Computed values

## Sb4S5Cl2 (Pnma)
r²SCAN+rVV10 results
conduction-band effective mass: 0.63 m_0

## triclinic FeV3O8 (P-1)
r²SCAN+U results
conduction-band effective mass: 25.00 m_0

## tetragonal Cs2AuICl6 (I4/mmm)
r²SCAN+rVV10 results
conduction-band effective mass: 0.25 m_0

## rhombohedral Ba2AgO2F (R-3m)
LDA+U results
remark: doubtful
conduction-band effective mass: 0.94 m_0

## triclinic C14H22CuN4 (P-1), at 0.5 GPa
HSE06+D3(BJ) results
remark: doubtful: the cell isn't fully relaxed
conduction-band effective mass: 4.40 m_0

## BeZn3S4 (P-43m)
MGGAC results
conduction-band effective mass: 0.63 m_0

## Pb(HF)2(AsF6)2 (P-1)
r²SCAN+rVV10 results
conduction-band effective mass: 1.90 m_0

## orthorhombic Mg2Pb3Se3S2 (Imm2), +1.5% uniaxial strain along [100], other dimensions held
r²SCAN results
conduction-band effective mass: 0.29 m_0

## SrCaY4O8 (F-43m), -2.4% biaxial strain in the (001) plane
r²SCAN results
conduction-band effective mass: 0.50 m_0

## monoclinic Bi2InTe3SeCl (Cm)
MS-PBEl results
conduction-band effective mass: 0.23 m_0

## monoclinic Na9LaSi4S12 (C2)
r²SCAN results
conduction-band effective mass: 4.20 m_0

## triclinic C8H20N22O6 (P-1)
r²SCAN+rVV10 results
conduction-band effective mass: 20.00 m_0

## cotunnite (PbCl2) (Pnma), +0.75% shear strain between [010] and [100]
r²SCAN results
conduction-band effective mass: 0.85 m_0

## monoclinic SrFe3O(PO4)3 (P21/m)
r²SCAN+U results
conduction-band effective mass: 4.20 m_0

## triclinic K2Ag2TiS4 (P1)
PBEsol results
remark: doubtful: the gap is so narrow that the bands may be inverted
conduction-band effective mass: 6.10 m_0

## rhombohedral Cs2KMn3Cl9 (R3m)
r²SCAN+U+rVV10 results
conduction-band effective mass: 6.80 m_0